formula; symmetry; system; method; remark; result
Ru4Zr3Hf; Pmmm, No. 47; -; r²SCAN; -; "Im ε_inter at ħω = 0.5 eV 23; Im ε_inter at ħω = 0.75 eV 39; Im ε_inter at ħω = 1 eV 27; Im ε_inter at ħω = 1.25 eV 25; Im ε_inter at ħω = 1.5 eV 24; Im ε_inter at ħω = 2 eV 23"
GaZn2Pt2; P-3m1, No. 164; -; r²SCAN; -; "Im ε_inter at ħω = 0.5 eV 53; Im ε_inter at ħω = 0.75 eV 43; Im ε_inter at ħω = 1 eV 26; Im ε_inter at ħω = 1.25 eV 16; Im ε_inter at ħω = 1.5 eV 11; Im ε_inter at ħω = 2 eV 6.5"
SrRu3Sn6; Cmcm; -; r²SCAN; -; "electron occupation of the 4d subshell per ruthenium atom 7.6; band center ε_4d − EF of occupied Ru states -2.23 eV; electron occupation of the 5s subshell per tin atom 1.5; band center ε_5s − EF of occupied Sn states -7.39 eV; electron occupation of the 5p subshell per tin atom 2.6; band center ε_5p − EF of occupied Sn states -3.02 eV"
Ga7Co2Ca3; Cmmm, No. 65; -; r²SCAN; -; "EFG tensor eigenvalue Vzz for Co 1.93 ×10²¹ V/m²; EFG asymmetry parameter η at the Co site 0.41; unsigned quadrupole coupling constant (QCC) of Co 19.6 MHz; highest NQR transition frequency for Co 4.14 MHz"
CoNi7Si8; P-1; (1-10) surface, no spin; r²SCAN; -; work function 4.55 eV
Hg3Gd(21-30) surface; P63/mmc, No. 194; -; GGA-PBEsol; -; work function 4.08 eV
Sc6O5; C2/m, No. 12; -; r²SCAN; -; "ρ 4.37 g cm⁻³; formation energy ΔEcp relative to the most competing phases 72 meV per atom; cohesive energy 6.34 eV atom⁻¹; electronic density of states at the Fermi level N(EF) 0.47 per eV per atom"
monolayer WTe2 stacked on monolayer HfSe2; -; -; r2SCAN+rVV10; unreliable, as it has next to no gap; "interlayer adhesion energy 15.78 meV/Å²; vertical distance between the layers 3.655 Å; interface dipole (ID) -0.147 eV"
CaPtIn2; Cmcm; -; r²SCAN; -; "plasma frequency ωp 4.86 eV; Fermi velocity vF (rms) 7.18 ×10⁵ m/s; product of electrical resistivity ρ and carrier mean free path λ 15.9 ×10⁻¹⁶ Ω m²; minimum plasma frequency 3.86 eV; largest principal value of ωp 5.59 eV; product of resistivity and electron mean free path along the most favourable axis 12.8 ×10⁻¹⁶ Ω m²"
Ca3AlN3; P21/c; -; r²SCAN; -; "shear modulus 53 GPa; Young's modulus 136 GPa"
AlPoBr; P21/c, No. 14; -; r2SCAN+rVV10; -; "mean on-site interatomic force constant (IFC) for Al 142 N/m; mean on-site interatomic force constant (IFC) for Po 110 N/m; mean on-site interatomic force constant (IFC) for Br 69 N/m"
SnNi2Ca2; Immm, No. 71; -; r²SCAN; -; "Im ε_inter at ħω = 3 eV 11; Im ε_inter at ħω = 5 eV 5.0"
NaGaTeSe; I212121; -; r2SCAN+rVV10; -; "shear modulus 7 GPa; Young's modulus 20 GPa"
GaPdLaGe2; I-4m2, No. 119; -; r²SCAN; -; ρ 7.68 g cm⁻³
TiGaBa2Te5; Cmc21, No. 36; -; r2SCAN+rVV10; -; "C44 12.6 GPa; C55 31.9 GPa; C66 22.0 GPa"
InCo2Np2; P4/mbm, No. 127; -; r²SCAN; -; "EFG tensor eigenvalue Vzz for Co 5.28 ×10²¹ V/m²; EFG asymmetry parameter η at the Co site 0.46; unsigned quadrupole coupling constant (QCC) of Co 53.6 MHz; highest NQR transition frequency for Co 11.2 MHz; EFG tensor eigenvalue Vzz for In 8.16 ×10²¹ V/m²; EFG asymmetry parameter η at the In site 0.00"